Calculated properties

r2SCAN+rVV10 run on (001) LaWBO6 surface [P21, monoclinic] finished: surface EA (semi-local DFT) = 4.95 eV, surface ionisation potential from a semi-local functional = 9.32 eV